Calculated properties

At the PET-OMat-S (machine-learned potential) level, trigonal Mo$_{2}$HfSi$_{3}$C$_{6}$ (space group P3m1) shows a unit-cell volume (12 atoms) of 145.5 Å³.

According to rev-vdW-DF2, romarchite (tin monoxide) has a unit cell volume (4 atoms) of 71.65 Å³ and a volume per atom of 17.91 Å³.

According to r2SCAN, rhombohedral Nb$_{2}$ZnMgN$_{4}$ (space group R3m) has a unit cell volume (hexagonal axes) of 261.1 Å³ and a number of atoms in the cell of 24.

At the r²SCAN+rVV10 level, SbI2Br3Cl6 (space group C2/m) shows a unit cell volume (24 atoms) of 776.4 Å³.

According to rVV10, tetragonal InIr$_{2}$U$_{2}$ (space group P4/mbm) (remark: doubtful) has a unit cell volume of 216.8 Å³ and a number of formula units Z of 2.

At the PET-MAD-S 1.6 (machine-learned potential) level, cubic In$_{2}$PtLi (space group Fm$\bar{3}$m) shows a cell volume (16 atoms) of 279.8 Å³.

At the r²SCAN+rVV10 level, RbAgAu2Te2 (space group C2/m) shows a unit cell volume of 395.5 Å³ and a number of formula units Z of 2.

According to HSE06, rhombohedral InAgSTe (space group R3m) has a unit cell volume (hexagonal axes, 12 atoms) of 354.4 Å³.

According to r²SCANh, MgCl2 (space group P-31m) has a cell volume V (Z = 3) of 190.6 Å³ and a volume per atom of 21.18 Å³.

According to PBEsol, orthorhombic MoTi$_{3}$N$_{2}$ (space group Imm2) has a volume of the conventional unit cell of 146.1 Å³ and a number of formula units Z of 2.

At the PET-OMAD-S (machine-learned potential) level, trigonal Sn$_{3}$P$_{2}$Se$_{6}$ (space group P$\bar{3}$) shows a volume of the unit cell (Z = 1) of 288.8 Å³ and a volume per atom of 26.25 Å³.

At the PET-OMAD-S (machine-learned potential) level, rhombohedral Sn$_{4}$CuPd$_{2}$ (space group R$\bar{3}$m) shows a cell volume (hexagonal axes, 21 atoms) of 427.9 Å³.

At the r²SCAN+rVV10 level, wurtzite ZnS (space group P63mc) shows a cell volume of 77.44 Å³ and a number of formula units Z of 2.

At the SevenNet-0+D3(BJ) (machine-learned potential) level, SnSiO4 (space group R-3m) shows a unit cell volume (hexagonal axes) of 804.0 Å³ and a number of formula units Z of 6.

At the MACE-MPA-0 (machine-learned potential) level, tetragonal InFe$_{2}$Hf$_{2}$ (space group P4/mbm) shows a volume of the unit cell (10 atoms) of 169.5 Å³.

At the PBEsol level, tetragonal PbCd$_{2}$SiP$_{4}$ (space group I$\bar{4}$2m) shows a volume of the unit cell of 377.9 Å³ and a number of atoms in the cell of 16.

At the r²SCAN+rVV10 level, triclinic Be$_{2}$RaCl$_{6}$ (space group P$\bar{1}$) shows a unit cell volume of 206.8 Å³ and a number of atoms in the cell of 9.

At the r²SCAN+rVV10 level, tetragonal Ca$_{4}$AsSe$_{2}$Cl (space group I4/mmm) shows a cell volume of 410.6 Å³, a number of formula units Z of 2 and a volume per atom of 25.66 Å³.

At the r²SCAN+rVV10 level, orthorhombic NpZnBa$_{2}$S$_{5}$ (space group Cmc2$_{1}$) shows a unit cell volume of 932.4 Å³ and a number of formula units Z of 4.

At the PBE level, Hf2TiN3 (space group Immm) shows a cell volume of 133.0 Å³ and a number of formula units Z of 2.

At the r2SCAN level, orthorhombic InNb$_{2}$Ta (space group Cmmm) shows a cell volume V of 150.9 Å³ and a number of formula units Z of 2.

According to PET-OMat-S (machine-learned potential), NaCl-type tin(II) telluride has a conventional cell volume (8 atoms) of 262.7 Å³.

At the r2SCAN level, monoclinic Sn$_{2}$ZnSr (space group P2$_{1}$/m) shows a volume of the unit cell of 218.7 Å³, a number of formula units Z of 2 and a volume per atom of 27.34 Å³.

According to r²SCAN+rVV10, monoclinic Al$_{2}$Li$_{2}$GeTe$_{6}$ (space group C2) has a volume of the unit cell of 1347 Å³ and a number of formula units Z of 4.

At the PBEsol level, hexagonal Al$_{3}$PtTi$_{2}$ (space group P6$_{3}$/mmc) shows a volume of the unit cell (12 atoms) of 184.6 Å³.

According to PBEsol, monoclinic TiCrCP (space group Pm) has a unit cell volume of 89.87 Å³ and a number of formula units Z of 2.

At the HSE06 level, cubic GaNi$_{2}$Zn (space group Fm$\bar{3}$m) shows a cell volume (16 atoms) of 190.1 Å³ and a volume per atom of 11.88 Å³.

According to PBE, Sc3In2N5 (space group I4/mmm) has a conventional cell volume of 243.6 Å³ and a number of formula units Z of 2.

At the r2SCAN level, triclinic AgBa$_{2}$C (space group P$\bar{1}$) shows a volume of the unit cell (16 atoms) of 568.5 Å³.

According to PBE, triclinic Si$_{3}$GeN$_{4}$O$_{2}$ (space group P1) has a volume of the conventional unit cell of 126.5 Å³ and a number of atoms in the cell of 10.

According to r²SCAN+U+rVV10, triclinic MnV$_{2}$O$_{6}$H$_{3}$ (space group P1) has a cell volume V of 113.0 Å³ and a number of atoms in the cell of 12.

According to r²SCAN+rVV10, trigonal AlPGeS (space group P3m1) has a volume of the conventional unit cell (Z = 1) of 87.70 Å³.